First-principles data

At the r2SCAN meta-GGA level, W₄V₅Nb₂ [P1̄] shows an enthalpy of formation of 0.0 eV atom⁻¹.
At the r2SCAN+rVV10 with HSE06 band edges level, WS2 on Bi2Te2S (remark: this method failed a lab check: barrier for holes) shows a VBO (Bi₂Te₂S − WS₂) of 0.191 eV.
At the r2SCAN+U level, V₂FeBaNa₂O₈ [C2/m] shows a net magnetization of 0.24 T.
At the r2SCAN+rVV10 level, glassy Ge₀.₂₅As₀.₁₄Te₀.₃₃Se₀.₂₈ (remark: a learned potential made the glass; this method failed its lab check; its conductivities tend to be low) shows a k_AF (T = 300 K) of 0.132 W m⁻¹ K⁻¹ and a coefficient of thermal diffusivity at 300 K of 0.107 mm²/s.
At the PET-MAD-S 1.6+D3(BJ) (machine-learned potential) level, In8P7As [F-43m] (remark: without LO-TO splitting) shows a top zone-centre optical mode of 323 cm^-1.
At the r2SCAN+rVV10 with HSE06 band edges level, a barium dopant on a rubidium site in Tl₂Rb₃I₅ [C2/m] (4i, frac. coords. 0.2 0 0.8, growth conditions minimizing the defect's E_form) (remark: further charges may be stable) shows a formation energy ΔE_f with the Fermi level at the center of the bandgap of 0.19 eV.
At the r2SCAN meta-GGA level, PtNa₂TeO₆ [P3̄1c] shows an average volume per atom of 13 Å3/atom.
At the r2SCAN meta-GGA level, SrMg9Zn2 [I41/amd] shows a compression modulus of 40 GPa.